{"compound": "CaPt4In6", "space_group": "I-42m", "method": "r2SCAN", "ρ × λ (worst axis) [×10⁻¹⁶ Ω m²]": 27.1}
{"compound": "Sc3NiSi2", "space_group": "Pnma", "method": "r2SCAN", "ρ × λ (worst axis) [×10⁻¹⁶ Ω m²]": 59.1}
{"compound": "SrCuIn", "space_group": "C2/m", "method": "r2SCAN", "ρ × λ (worst axis) [×10⁻¹⁶ Ω m²]": 30.2}
{"compound": "LaRh2Al5", "space_group": "Immm", "method": "r2SCAN", "ρ × λ (worst axis) [×10⁻¹⁶ Ω m²]": 23.0}
{"compound": "Sr2ZnGa5", "space_group": "Cmcm", "method": "r2SCAN", "ρ × λ (worst axis) [×10⁻¹⁶ Ω m²]": 37.8}
{"compound": "Ti6Mo5Ni", "space_group": "Cmmm", "method": "r2SCAN", "ρ × λ (worst axis) [×10⁻¹⁶ Ω m²]": 12.2}
{"compound": "Y2B4C", "space_group": "Immm", "method": "r2SCAN", "ρ × λ (worst axis) [×10⁻¹⁶ Ω m²]": 22.7}
{"compound": "Fe2Ni8As", "space_group": "C2/m", "method": "r2SCAN", "ρ × λ (worst axis) [×10⁻¹⁶ Ω m²]": 14.5, "spin polarization of the current [%]": 71}
{"compound": "rhombohedral Y2Fe17", "space_group": "R-3m", "method": "r2SCAN", "ρ × λ (worst axis) [×10⁻¹⁶ Ω m²]": 23.2, "spin polarization of the current [%]": 78}
{"compound": "La3Cu2Si4", "space_group": "C2/m", "method": "r2SCAN", "ρ × λ (worst axis) [×10⁻¹⁶ Ω m²]": 51.7}
{"compound": "americium disulfide", "space_group": "P21/c", "method": "r2SCAN", "ρ × λ (worst axis) [×10⁻¹⁶ Ω m²]": 61.4, "spin polarization of the current [%]": 97}
{"compound": "Sr2Pt3Ga4Sn", "space_group": "P-4m2", "method": "r2SCAN", "ρ × λ (worst axis) [×10⁻¹⁶ Ω m²]": 45.5}
{"compound": "MgPd4Au", "space_group": "Cmmm", "method": "r2SCAN", "ρ × λ (worst axis) [×10⁻¹⁶ Ω m²]": 12.3}
{"compound": "LaAu2Ge2", "space_group": "I4/mmm", "method": "r2SCAN", "ρ × λ (worst axis) [×10⁻¹⁶ Ω m²]": 18.8}
{"compound": "Mn4Pd7Pt", "space_group": "P-1", "method": "r2SCAN", "ρ × λ (worst axis) [×10⁻¹⁶ Ω m²]": 18.0}
{"compound": "Sr2Ga5Sn", "space_group": "Cmcm", "method": "r2SCAN", "ρ × λ (worst axis) [×10⁻¹⁶ Ω m²]": 40.3}